| compound | symmetry | theory | bulk modulus B [GPa] |
|---|---|---|---|
| BaMgIn2Al | I-4m2 | r²SCAN | 43 |